First-principles data

Calculations on Ga2AlAs3 (I-4m2, tetragonal) ((001) plane strained biaxially by -2.4%) with PBEsol (remark: without LO-TO splitting) yield a highest-frequency Γ mode without LO–TO splitting of 389 cm^-1.

With r2SCAN+rVV10 with HSE06 band edges, we obtain for P42/mnm MgSb2O6(001) on Pm-3m BaSnO3(100), fit 2 a VBO (MgSb2O6 relative to BaSnO3) of -0.219 eV and a CBO (MgSb2O6 relative to BaSnO3) of 0.469 eV.

With PET-OMat-S (machine-learned potential), we obtain for Co3Pt2Ni3 (R3m, rhombohedral) a formation enthalpy of 0.0 eV atom⁻¹.

Calculations on cubic PtP2 (100) covered by rhombohedral Ni3Se2 (10-11) with r2SCAN+rVV10 (remark: this method failed a lab check: work of separation) yield a work of separation per unit area of 2.00 J/m^2.

With r2SCAN+U, we obtain for MnAm2SbO7 (Imma, orthorhombic) a total DOS at the Fermi energy calculated with SOC of 0.36 per eV per atom.

Calculations on BiInSe3 (010) (Pnma, orthorhombic) (d_slab = 6.1 Å) with HSE06 yield a ⟨dNN⟩ of 2.594 Å, a distance between the top and bottom atomic planes of the slab of 5.830 Å and a separation of the closest pair of atoms of 2.470 Å.

Calculations on a neutral Mg vacancy in Sr3MgP (Pm-3m) (40-atom cell, from the pure elements) with HSE06 (remark: doubtful: it includes the strain energy of another functional's geometry) yield a defect formation enthalpy ΔHf of 0.3 eV.

Calculations on Tl3Mg2NpSe6 (C2/m) with HSE06 yield a calculated minimum direct energy gap of 0.59 eV.

With r2SCAN, we obtain for ScTiO (P-3m1, trigonal) a net spin moment of 0.0 μB per atom.

Calculations on K2SnTe5 (I4/mcm, tetragonal) (elements: metals) with r2SCAN+rVV10 yield a formation energy of the most stable exchange antisite pair of 1.33 eV.

With r2SCAN shifted to the HSE06 gap, we obtain for Rb3CaMg2F9 (P-3m1) a long-wavelength refractive index of 1.45, a high-frequency dielectric constant of 2.10, a refractive index at 589 nm of 1.46, an optical birefringence (λ → ∞) of 0.001, a birefringence value (Δn) at λ = 589 nm of 0.001 and an Abbe number (νd) of 110.

Calculations on delafossite PtCoO2 (01-12) covered by cubic NdSe (100) with r2SCAN+rVV10 yield a work of separation per unit area of 2.20 J/m^2, a minimum interfacial distance of 2.25 Å and a Φ(NdSe) − Φ(PtCoO2) of -2.37 eV.